Ru2Co3 (C2/m), (100) surface, 10.9 Å film by mBEEF → electronic DOS in a window of about ±0.2 eV centered on the Fermi energy 0.992 states/eV per atom, spin polarization near EF -0.31 %, maximum atom-resolved spin moment 1.981 μ_B
NbNi2 (Cmcm), biaxial ε∥ = +1.6%, (001) plane by HSE06 → softest optical mode frequency at q = 0 (negative if unstable) 25.63 cm^-1
ordered Sn0.5Ge0.5 (P-6m2), -1% axial strain in the [0001] direction by WC → electronic DOS in a window of about ±0.2 eV centered on the Fermi energy 0.051 states/eV per atom
Er2TeS2 (Immm) by HSE06+D3 (remark: 4f moments left out) → total magnetic moment per atom 0.00 μB/atom